Simulation summary

DFT (LDA) gives GaAl2P3 (P3m1) a volume of the conventional unit cell of 119.5 Å³ and a number of atoms in the cell of 6. DFT-PBEsol gives Ir2CdGa (Cmmm) a conventional cell volume (Z = 2) of 119.7 Å³. DFT-PBEsol gives AuCuAlInTe4 (C2) a unit cell volume of 473.5 Å³, a number of formula units Z of 2 and a volume per atom of 29.59 Å³. WC gives KTl2TaSe4 (I-42m) a unit cell volume of 483.5 Å³ and a number of atoms in the cell of 16. DFT-r2SCAN gives LiTa3B8 (P6/mmm) a unit cell volume of 110.3 Å³ and a number of atoms in the cell of 12. DFT (LDA) gives Pd a cell volume (4 atoms) of 56.94 Å³. DFT-r2SCAN gives Ti16Cu11P16S8 (P-3m1) a unit-cell volume (51 atoms) of 785.4 Å³. r2SCAN+D3(BJ) predicts that In3Ga3SeS2Te3 (P1) has a cell volume (Z = 1) of 342.2 Å³. DFT (LDA) predicts that Na3SeH (Pm-3m) has a unit-cell volume (5 atoms) of 86.39 Å³. DFT-PBE predicts that α-cristobalite SiO2 (P43212) has a conventional cell volume of 182.1 Å³, a number of atoms in the cell of 12 and a volume per atom of 15.18 Å³. DFT-PBEsol predicts that SnGe3Si8 (P3m1) has a unit cell volume of 260.4 Å³ and a number of atoms in the cell of 12. PBE+D3(BJ) predicts that NaAuClI (Pmm2) has a conventional cell volume of 106.7 Å³ and a number of formula units Z of 1. DFT-PBEsol gives Zr5Ag (P4/mmm) a unit cell volume of 127.6 Å³ and a number of atoms in the cell of 6. DFT-PBE predicts that YNbC2 (R-3m) has a unit cell volume (hexagonal axes, Z = 3) of 158.4 Å³ and a volume per atom of 13.20 Å³. PW91 gives Na2Hg2CSe (P-6m2) (remark: doubtful: it relaxed to a cell whose proportions differ from the given one's by over 8%) a unit cell volume of 145.1 Å³ and a number of atoms in the cell of 6. DFT-r2SCAN gives AlIr2O6 (P321) a conventional cell volume of 266.2 Å³ and a number of atoms in the cell of 27. HSEsol gives SrZn2N2 (P-3m1) a unit-cell volume of 65.20 Å³ and a number of atoms in the cell of 5. r2SCAN+D3(BJ) gives ZrP2O6H2 (P-3m1) a unit-cell volume of 135.4 Å³ and a number of atoms in the cell of 11. DFT-PBEsol predicts that V2AlN (R-3m) has a cell volume (hexagonal axes, 12 atoms) of 139.7 Å³ and a volume per atom of 11.64 Å³. r2SCAN+rVV10 predicts that Tb5BS4 (I4/m) has a unit-cell volume (20 atoms) of 417.8 Å³. HSEsol predicts that Ti2N (P-3m1) has a unit cell volume (3 atoms) of 35.70 Å³. SevenNet-l3i5 (machine-learned potential) predicts that ZrRuFeSn (P42/mmc) has a cell volume (Z = 2) of 131.3 Å³. MACE-MPA-0 (machine-learned potential) gives Cs5CuO2Te (P4/mmm) a volume of the unit cell of 349.2 Å³, a number of formula units Z of 1 and a volume per atom of 38.80 Å³. MACE-MPA-0 (machine-learned potential) predicts that InGa3P2As2 (Pmm2) has a volume of the unit cell of 189.3 Å³, a number of atoms in the cell of 8 and a volume per atom of 23.66 Å³. DFT (LDA) predicts that AgGa3 (P4/mmm) has a unit-cell volume (Z = 1) of 67.09 Å³. SevenNet-l3i5 (machine-learned potential) predicts that Co2Mg11 (I-43m) has a cell volume V of 1014 Å³ and a number of formula units Z of 4. B3LYP predicts that CeRh3 (Pm-3m) has a cell volume of 68.08 Å³, a number of atoms in the cell of 4 and a volume per atom of 17.02 Å³. DFT-PBEsol predicts that ZrAuGa (P-6m2) has a unit cell volume of 108.4 Å³, a number of formula units Z of 2 and a volume per atom of 18.07 Å³. DFT-r2SCAN gives Ni2GaGe3 (C2221) a unit cell volume (24 atoms) of 348.0 Å³. r2SCAN+rVV10 predicts that Na3Ni10O20 (Pmma) has a conventional cell volume of 751.1 Å³ and a number of formula units Z of 2. DFT (LDA) predicts that V3In (Pm-3n) has a volume of the unit cell of 114.5 Å³ and a number of atoms in the cell of 8. BEEF-vdW predicts that TiIrCu (Cmcm) has a volume of the conventional unit cell (Z = 4) of 173.2 Å³ and a volume per atom of 14.43 Å³.